Computed values

MS1 predicts that KScSe2 (R-3m) (on the lattice of KScS2) has a calculated smallest direct gap of 2.557 eV. r²SCAN predicts that tetragonal As4Cu4La3O2 (I4/mmm, tetragonal) has a shear modulus of 42 GPa and a Young's modulus of 109 GPa. r²SCAN predicts that rhombohedral AuCTa2 (R-3m, rhombohedral) has a states at the Fermi level per eV per atom of its element (Ta 5d) of 0.70, a states at the Fermi level per eV per atom of its element (Au 5d) of 0.13 and a states at the Fermi level per eV per atom of its element (C 2p) of 0.10. r²SCAN predicts that the C(i) defect in amorphous Hf–Si–O (16.7 at.% Hf, 16.7 at.% Si and 66.7 at.% O) (avg. over sites) (remark: the same calculation in HSE06 failed its lab check; a learned potential made the glass) has a transition level above valence band (+2/0) of 2.43 eV, a transition level above valence band (0/-2) of 3.06 eV, a transition level above valence band (-1/-3) of 3.56 eV, a transition level above valence band (+2/-1) of 2.60 eV and a transition level above valence band (0/-3) of 3.35 eV. r²SCAN predicts that monoclinic O6PdSe2Sr (C2/c, monoclinic) (calculated at 600 K) has a median free path (heat carriers) of 5.7 nm, a median speed (heat carriers) of 2.0 km/s and a median lifetime (heat carriers) of 2.7 ps. r²SCAN predicts that hexagonal FeGaNd3S7 (P6_3, hexagonal) (calculated at 300 K) has a median free path (heat carriers) of 14 nm, a median speed (heat carriers) of 2.3 km/s and a median lifetime (heat carriers) of 5.7 ps. r²SCAN gives orthorhombic Ba2Pd2Sr (Immm, orthorhombic) a width of hyperbolic range of 0.00 eV and a mean interband ε2 from 800 to 2500 nm of 20. r2SCAN+rVV10 gives monoclinic C4H6O2N2 (Pc, monoclinic) a formation energy of -0.33 eV per atom.